Simulation summary

V2CuC in P6_3/mmc, #194 | r2SCAN | net moment per formula unit: 0.00 μB
PbO-type FeTe | PBEsol | magnetic moment: 1.91 μB per formula unit
Ba2FeCoZn2As4 in P-4m2, #115 | r2SCAN (remark: the magnetic order is undecided) | total magnetic moment: 1.99 μB/formula unit
KTlAl2Te4 in Cc, #9 | r2SCAN | total spin moment per formula unit: 0.00 μB
ZrCo2Al in Pm-3m, #221 | HSE06 (remark: another spin order may be lower) | magnetic moment: 2.18 μB/formula unit
Zr2Fe2Ir2GaAl in P-4m2, #115 | r2SCAN | magnetic moment: 0.00 μB/formula unit
Ba2MnCoO6 in P4/mmm | r2SCAN (remark: another spin order may be lower) | net moment per formula unit: 6.97 μB
Tl4Mg3Mn2S7 in P3m1, #156 | r2SCAN | net moment per formula unit: 0.00 μB
Tl2PuCl6 in C2/m, #12 | r2SCAN+rVV10 | total magnetic moment per formula unit: 4.00 μB
orthorhombic La4Ni3O10 in Cmce, #64 | BEEF-vdW (remark: in its own antiferromagnetic order) | magnetic moment per formula unit: 0.00 μB
Ra2La2O5 in Cmce, #64 | HSE06 | net moment per formula unit: 0.00 μB
In4AlN5 in Cm, #8 | r2SCAN | magnetic moment: 0.00 μB per formula unit